Simulation summary

hafnium manganese germanide (HfMnGe) (I4/mmm) | DFT (r2SCAN) | Bader volume averaged over Hf sites 15.3 Å^3 | Bader volume averaged over Mn sites 13.3 Å^3 | Bader volume averaged over Ge sites 21.7 Å^3
Ni-Zn compound Ni4Zn3 (R-3) | DFT (r2SCAN) | worst-axis ρ_0λ 15.0 ×10⁻¹⁶ Ω m²
CrMnLaSr3O8 (Amm2) | hybrid DFT (HSE06) | largest absolute integrated magnetization in any Mn atomic sphere 2.55 Bohr magnetons | largest absolute integrated magnetization in any Cr atomic sphere 2.38 Bohr magnetons
indium hafnium fluoride (InHf3F15) (R-3c), calculated at 300 K | DFT (r2SCAN) | lattice thermal conductivity along the a axis 2.6 W m⁻¹ K⁻¹ | b-axis lattice thermal conductivity 2.6 W m⁻¹ K⁻¹ | c-axis lattice thermal conductivity 3.5 W m⁻¹ K⁻¹